[r²SCAN] Sc5 Se1 Te5 (C2/m, no. 12): net magnetic moment = 0.00 μB per atom
[LDA] Cr₃C₂ (chrome carbide) (Cmcm, no. 63): density of states within about 0.2 eV of the Fermi level = 0.696 states/eV per atom
[MACE-MPA-0 (machine-learned potential)] Ba-Sr-Ca-Mg compound Ba₂Sr₇CaMg₂ (I4mm, no. 107): bulk modulus = 14 GPa
[r²SCAN] Sb3 Si3 Y10 (P6̄2m, no. 189): reflectance (450 nm) = 43 %, reflectance (550 nm) = 39 %, reflectance (633 nm) = 45 %, reflectance (650 nm) = 45 %